DFT results

MACE-MPA-0 (machine-learned potential) run on Ni5CuSb2 (R-3m), ordered, space group R-3m, 50% unlike pairs finished: energy relative to the R-3m order with 100% unlike pairs = 86.20 meV/atom